Simulation summary

| crystal | space group | theory | result |
|---|---|---|---|
| monoclinic Ag$_2$Ti$_4$O$_9$ | C2/m, #12 | r2SCAN + spin-orbit coupling | intrinsic thermopower along the most conductive direction at 900 K 113 μV/K; undoped Seebeck coefficient along the second-best conducting direction at 900 K 685 μV/K; undoped Seebeck coefficient along the third-best conducting direction at 900 K -1367 μV/K |
| tetragonal PtAgAuZn | P4mm, #99 | r²SCAN | DOS at E$_F$ with SOC 0.26 per eV per atom |